DFT results

Within r²SCAN+rVV10 with HSE06 band edges, a film of hexagonal BeO(10-10) on orthorhombic P(010) is found to have a hole barrier from the film into the substrate of -4.14 eV and an electron barrier from the substrate into the film of 5.06 eV.
Within r²SCAN+rVV10 with HSE06 band edges, a film of rhombohedral BaSnF6(10-10) on tetragonal SrWO4(001) is found to have a hole barrier from the film into the substrate of -2.59 eV and an electron barrier from the substrate into the film of -0.786 eV.
Within r²SCAN+rVV10 with HSE06 band edges, Fm-3m Ba2MgWO6(110) on Fd-3m Ge(110), fit 2 is found to have a hole barrier from the film into the substrate of -4.12 eV and an electron barrier from the substrate into the film of -0.498 eV.
a film of tetragonal InGaAs2(112) [zincblende (110)] on chalcopyrite CuAlTe2(110), fit 2 was studied in r²SCAN+rVV10 (remark: not checked against measurements), where its hole barrier from the film into the substrate equals -0.22 eV and its electron barrier from the substrate into the film equals -1.54 eV.
Within r²SCAN+rVV10 with HSE06 band edges, Ia-3 Sc2O3(110) on I-42d SiO2(100) is found to have a hole barrier from the film into the substrate of 0.787 eV and an electron barrier from the substrate into the film of -1.35 eV.
Within r²SCAN+rVV10 with HSE06 band edges, a film of TiO2(101) [I41/amd] on trigonal Ge2Sb2Te5(0001) is found to have a hole barrier from the film into the substrate of -3.53 eV and an electron barrier from the substrate into the film of -0.27 eV.
a film of tetragonal InGaAs2(112) [zincblende (110)] on cubic InSb(110) was studied in r²SCAN+rVV10 with HSE06 band edges, where its hole barrier from the film into the substrate equals -0.10 eV and its electron barrier from the substrate into the film equals 0.37 eV.
a film of C-type Gd2O3(110) on cubic PbSe(110) was studied in r²SCAN+rVV10 with HSE06 band edges (remark: 4f levels left out), where its hole barrier from the film into the substrate equals -2.31 eV.
Within r²SCAN+rVV10 with HSE06 band edges, a film of tetragonal CdSnP2(110) on zinc-blende BeTe(110) (remark: not checked against measurements) is found to have a hole barrier from the film into the substrate of -0.09 eV and an electron barrier from the substrate into the film of -1.27 eV.
Within r²SCAN+rVV10 with HSE06 band edges, a film of tetragonal HgCdTe2(100) [zincblende (110)] on rhombohedral BaTiO3(11-20) is found to have a hole barrier from the film into the substrate of 2.74 eV and an electron barrier from the substrate into the film of -0.50 eV.
Within r²SCAN+rVV10 with HSE06 band edges, a film of hexagonal Na3P(0001) on wurtzite-derived Zn2PN3(100) is found to have a hole barrier from the film into the substrate of 1.59 eV and an electron barrier from the substrate into the film of -1.46 eV.
a film of cubic ZrO2(110) on orthorhombic Si2CN4(100) was studied in r²SCAN+rVV10 with HSE06 band edges, where its hole barrier from the film into the substrate equals -1.09 eV and its electron barrier from the substrate into the film equals -1.86 eV.